* LaOs2/Si (110) Schottky contact: r2SCAN with HSE06 band edges (remark: this method failed its lab check) electron barrier 0.44 eV, hole barrier 0.67 eV
* tetragonal FeCrTeO6 [P42nm]: Boltzmann equation in r2SCAN+U (remark: without scattering by spins) ratio of the best direction's lattice thermal conductivity to the worst's at 300 K by the Boltzmann equation in r2SCAN+U 1.13, lattice thermal conductivity in its worst direction at 300 K by the Boltzmann equation in r2SCAN+U 23.76 W/(m K), mean lattice thermal conductivity in r2SCAN+U at 300 K 24.81 W/(m K)